Computed values

compound & space group & case & theory & result \\
\hline
RbPbBi & Imm2 & - & r²SCAN+rVV10 & Im ε_inter at ħω = 0.5 eV 6.3; Im ε_inter at ħω = 0.75 eV 10; Im ε_inter at ħω = 1 eV 28; Im ε_inter at ħω = 1.25 eV 60; Im ε_inter at ħω = 1.5 eV 36; Im ε_inter at ħω = 2 eV 13 \\
CuAu I & - & -4.5% biaxial strain parallel to (100), zero out-of-plane strain & r²SCAN & average distance from each atom to its closest neighbor 2.606 Å; shortest center-to-vertex distance in the Au coordination polyhedron 2.606 Å; longest Au bond length in the first coordination shell 2.858 Å \\